First-principles data

| crystal | case | functional | lowest ω<sub>opt</sub>(Γ) (< 0 if imaginary) [cm-1] |
|---|---|---|---|
| Heusler TaCo<sub>2</sub>Al | under uniaxial strain of -0.75% in the [110] direction | SevenNet-0 (machine-learned potential) | 51.24 |